We ran r²SCAN+rVV10 with HSE06 band edges on a substitutional Co impurity at the Cu site (Co_Cu) in ordered CuAlTe1.5S0.5 [C2] (remark: further charges may be stable) and found that its zero-phonon line (ZPL) for electron capture at q = +1 is 1.45 eV, its E_rel (e⁻ capture at q = +1) is 0.17 eV, its average phonon energy for electron capture in charge state +1 is 27 meV, its Huang–Rhys factor (lower bound) for electron capture in the +1 charge state is 6.2, its classical electron capture barrier for charge state +1 is 2.49 eV and its peak emission energy Eem for electron capture at charge +1 (if radiative) is 1.28 eV.

When antisite Sb on the Mg sublattice (Sb_Mg) in schafarzikite-type MgSb2O4 is calculated with r²SCAN with HSE06 band edges, the zero-phonon line (ZPL) for electron capture at q = +2 is 1.91 eV, the E_rel (e⁻ capture at q = +2) is 1.09 eV, the average phonon energy for electron capture in charge state +2 is 52 meV, the classical electron capture barrier for charge state +2 is 0.16 eV, the peak emission energy Eem for electron capture at charge +2 (if radiative) is 0.82 eV and the PL FWHM (300 K, electron capture, initial charge +2) is 0.64 eV.

We ran r²SCAN with HSE06 band edges on Nb on W's site in Sc2W3O12 [Pbcn] (site 8d at 0.14 0.4 0.38) (remark: further charges may be stable) and found that its zero-phonon line (ZPL) for electron capture at q = 0 is 4.44 eV.

We ran r²SCAN with HSE06 band edges on S on Cd's site in CdZnS2 [P-4m2] (remark: further charges may be stable) and found that its zero-phonon line (ZPL) for electron capture at q = +1 is 1.86 eV, its E_rel (e⁻ capture at q = +1) is 0.37 eV, its average phonon energy for electron capture in charge state +1 is 22 meV, its Huang–Rhys factor (lower bound) for electron capture in the +1 charge state is 16.6, its classical electron capture barrier for charge state +1 is 1.49 eV and its peak emission energy Eem for electron capture at charge +1 (if radiative) is 1.49 eV.

When a substitutional Co impurity at the Mg site (Co_Mg) in spinel MgIn2S4 is calculated with r²SCAN with HSE06 band edges, the zero-phonon line (ZPL) for electron capture at q = +1 is 2.12 eV, the E_rel (e⁻ capture at q = +1) is 0.35 eV, the average phonon energy for electron capture in charge state +1 is 35 meV, the Huang–Rhys factor (lower bound) for electron capture in the +1 charge state is 10.1, the classical electron capture barrier for charge state +1 is 2.23 eV and the peak emission energy Eem for electron capture at charge +1 (if radiative) is 1.77 eV.

When interstitial Te in BaY2Te4 [Pnma] is calculated with r²SCAN+rVV10 with HSE06 band edges (remark: further charges may be stable), the zero-phonon line energy E_ZPL for capture of a hole by the defect with charge -2 is 1.25 eV, the reorganisation energy λ for hole capture by a centre of charge -2 is 0.66 eV, the photoluminescence peak energy for radiative recombination of a valence-band hole with the defect in charge state -2 is 0.59 eV and the free-to-bound emission linewidth at room temperature (hole capture in charge state -2) is 0.44 eV.

When Sn vacancy in Zn2SnO4 [P4122] is calculated with r²SCAN with HSE06 band edges (remark: further charges may be stable), the zero-phonon line energy E_ZPL for capture of a hole by the defect with charge -1 is 1.78 eV, the reorganisation energy λ for hole capture by a centre of charge -1 is 0.59 eV, the average phonon energy for hole capture in charge state -1 is 31 meV, the lower-bound estimate of the Huang–Rhys parameter S for hole trapping in charge state -1 is 18.8, the classical barrier for nonradiative hole capture in charge state -1 is 0.60 eV and the photoluminescence peak energy for radiative recombination of a valence-band hole with the defect in charge state -1 is 1.19 eV.

When Ru at an interstitial site (Ru_i) in 2H-WSe2 is calculated with r²SCAN+rVV10 with HSE06 band edges, the zero-phonon line energy E_ZPL for capture of a hole by the defect with charge -1 is 0.90 eV, the reorganisation energy λ for hole capture by a centre of charge -1 is 0.10 eV, the average phonon energy for hole capture in charge state -1 is 26 meV, the lower-bound estimate of the Huang–Rhys parameter S for hole trapping in charge state -1 is 3.9, the classical barrier for nonradiative hole capture in charge state -1 is 1.57 eV and the photoluminescence peak energy for radiative recombination of a valence-band hole with the defect in charge state -1 is 0.80 eV.

We ran r²SCAN with HSE06 band edges on a substitutional C impurity at the O site (C_O) in natrotantite (Na2Ta4O11) (18e site (0.75, 0, 0.25)) and found that its zero-phonon line (ZPL) for electron capture at q = +3 is 2.54 eV and its E_rel (e⁻ capture at q = +3) is 1.74 eV.

When a substitutional O impurity at the Sb site (O_Sb) in ordered AlSb0.5As0.5 [P-4m2] is calculated with r²SCAN+rVV10 with HSE06 band edges, the zero-phonon line (ZPL) for electron capture at q = 0 is 1.01 eV.

When a Cd self-interstitial (Cd_i) in CdCN2 [R-3m] is calculated with r²SCAN with HSE06 band edges (remark: further charges may be stable), the zero-phonon line (ZPL) for electron capture at q = +2 is 2.35 eV, the E_rel (e⁻ capture at q = +2) is 1.24 eV, the average phonon energy for electron capture in charge state +2 is 36 meV, the peak emission energy Eem for electron capture at charge +2 (if radiative) is 1.10 eV and the PL FWHM (300 K, electron capture, initial charge +2) is 0.64 eV.

When H vacancy in cotunnite-type CaH2 [Pnma] (site 4c at 0.36 0.25 0.43) is calculated with r²SCAN with HSE06 band edges (remark: further charges may be stable), the zero-phonon line energy E_ZPL for capture of a hole by the defect with charge 0 is 2.74 eV, the reorganisation energy λ for hole capture by a centre of charge 0 is 0.89 eV, the average phonon energy for hole capture in charge state 0 is 89 meV, the lower-bound estimate of the Huang–Rhys parameter S for hole trapping in charge state 0 is 10.0, the classical barrier for nonradiative hole capture in charge state 0 is 0.95 eV and the photoluminescence peak energy for radiative recombination of a valence-band hole with the defect in charge state 0 is 1.84 eV.

We ran r²SCAN with HSE06 band edges on a Ba vacancy defect (Vac_Ba) in BaSi6ON8 [Imm2] and found that its zero-phonon line (ZPL) for electron capture at q = -1 is 3.93 eV, its E_rel (e⁻ capture at q = -1) is 0.92 eV, its average phonon energy for electron capture in charge state -1 is 89 meV, its Huang–Rhys factor (lower bound) for electron capture in the -1 charge state is 10.3, its classical electron capture barrier for charge state -1 is 2.46 eV and its peak emission energy Eem for electron capture at charge -1 (if radiative) is 3.01 eV.

We ran r²SCAN with HSE06 band edges on Be on B's site in Sr7Hf(BO3)6 [R-3] and found that its zero-phonon line (ZPL) for electron capture at q = 0 is 4.64 eV, its E_rel (e⁻ capture at q = 0) is 1.42 eV, its average phonon energy for electron capture in charge state 0 is 64 meV, its Huang–Rhys factor (lower bound) for electron capture in the 0 charge state is 22.3, its classical electron capture barrier for charge state 0 is 1.81 eV and its peak emission energy Eem for electron capture at charge 0 (if radiative) is 3.22 eV.

When Dy on Sr's site in Sr2InNbO6 [P21/c] is calculated with r²SCAN with HSE06 band edges (remark: further charges may be stable), the zero-phonon line energy E_ZPL for capture of a hole by the defect with charge 0 is 4.32 eV, the reorganisation energy λ for hole capture by a centre of charge 0 is 0.91 eV, the average phonon energy for hole capture in charge state 0 is 77 meV, the lower-bound estimate of the Huang–Rhys parameter S for hole trapping in charge state 0 is 11.9, the classical barrier for nonradiative hole capture in charge state 0 is 3.19 eV and the photoluminescence peak energy for radiative recombination of a valence-band hole with the defect in charge state 0 is 3.41 eV.

When Nd on Ca's site in CaV2O6 [C2/m] is calculated with r²SCAN with HSE06 band edges (remark: further charges may be stable), the zero-phonon line energy E_ZPL for capture of a hole by the defect with charge 0 is 3.44 eV, the reorganisation energy λ for hole capture by a centre of charge 0 is 0.36 eV, the average phonon energy for hole capture in charge state 0 is 98 meV, the lower-bound estimate of the Huang–Rhys parameter S for hole trapping in charge state 0 is 3.7 and the photoluminescence peak energy for radiative recombination of a valence-band hole with the defect in charge state 0 is 3.08 eV.

When an Y vacancy defect (Vac_Y) in La2YRhO6 [P21/c] is calculated with r²SCAN with HSE06 band edges (remark: further charges may be stable), the zero-phonon line (ZPL) for electron capture at q = -2 is 2.63 eV, the E_rel (e⁻ capture at q = -2) is 0.61 eV, the average phonon energy for electron capture in charge state -2 is 68 meV, the Huang–Rhys factor (lower bound) for electron capture in the -2 charge state is 9.0, the classical electron capture barrier for charge state -2 is 1.67 eV and the peak emission energy Eem for electron capture at charge -2 (if radiative) is 2.02 eV.

We ran r²SCAN with HSE06 band edges on an Ag vacancy defect (Vac_Ag) in AgMoO2(PO4) [P21/c] (4e site (0.08, 0.21, 0.13)) (remark: further charges may be stable) and found that its zero-phonon line (ZPL) for electron capture at q = 0 is 2.48 eV, its E_rel (e⁻ capture at q = 0) is 0.82 eV, its average phonon energy for electron capture in charge state 0 is 63 meV, its classical electron capture barrier for charge state 0 is 0.84 eV, its peak emission energy Eem for electron capture at charge 0 (if radiative) is 1.66 eV and its PL FWHM (300 K, electron capture, initial charge 0) is 0.58 eV.

When a substitutional vanadium impurity at the Ga site in ordered GaAs0.75P0.25 [P-43m] is calculated with r²SCAN with HSE06 band edges, the zero-phonon line energy E_ZPL for capture of a hole by the defect with charge -1 is 1.27 eV, the reorganisation energy λ for hole capture by a centre of charge -1 is 0.16 eV, the average phonon energy for hole capture in charge state -1 is 23 meV, the lower-bound estimate of the Huang–Rhys parameter S for hole trapping in charge state -1 is 6.8, the classical barrier for nonradiative hole capture in charge state -1 is 1.99 eV and the photoluminescence peak energy for radiative recombination of a valence-band hole with the defect in charge state -1 is 1.11 eV.

We ran r²SCAN with HSE06 band edges on Mn on Ga's site in Sr3Ga3SbSi2O14 [P321] (remark: further charges may be stable) and found that its zero-phonon line (ZPL) for electron capture at q = +1 is 2.90 eV, its E_rel (e⁻ capture at q = +1) is 1.42 eV, its average phonon energy for electron capture in charge state +1 is 79 meV, its Huang–Rhys factor (lower bound) for electron capture in the +1 charge state is 17.9, its classical electron capture barrier for charge state +1 is 0.39 eV and its peak emission energy Eem for electron capture at charge +1 (if radiative) is 1.48 eV.

When antisite As on the Al sublattice (As_Al) in AlAs is calculated with HSE06, the zero-phonon line energy E_ZPL for capture of a hole by the defect with charge 0 is 1.15 eV, the reorganisation energy λ for hole capture by a centre of charge 0 is 0.20 eV, the average phonon energy for hole capture in charge state 0 is 38 meV, the lower-bound estimate of the Huang–Rhys parameter S for hole trapping in charge state 0 is 5.3, the classical barrier for nonradiative hole capture in charge state 0 is 1.14 eV and the photoluminescence peak energy for radiative recombination of a valence-band hole with the defect in charge state 0 is 0.95 eV.

When In vacancy in PrInO3 [Pnma] is calculated with r²SCAN with HSE06 band edges (remark: further charges may be stable), the zero-phonon line (ZPL) for electron capture at q = +1 is 2.90 eV and the E_rel (e⁻ capture at q = +1) is 2.84 eV.

We ran r²SCAN+rVV10 with HSE06 band edges on H at an interstitial site (H_i) in KSb [P21/c] and found that its zero-phonon line (ZPL) for electron capture at q = 0 is 0.65 eV and its E_rel (e⁻ capture at q = 0) is 0.82 eV.

We ran r²SCAN with HSE06 band edges on antisite In on the Cu sublattice (In_Cu) in 2H-CuInO2 [P63/mmc] (remark: further charges may be stable) and found that its zero-phonon line (ZPL) for electron capture at q = +2 is 1.12 eV, its E_rel (e⁻ capture at q = +2) is 0.26 eV, its average phonon energy for electron capture in charge state +2 is 63 meV and its peak emission energy Eem for electron capture at charge +2 (if radiative) is 0.86 eV.